At the r²SCAN+rVV10 level, amorphous Zr36La26Nb23Y15 oxide (remark: a learned potential made the glass; this method failed its lab check; its conductivities tend to be low) shows a harmonic Allen-Feldman heat conductivity at 300 K of 0.862 W m⁻¹ K⁻¹ and an α(300 K) of 0.369 mm²/s.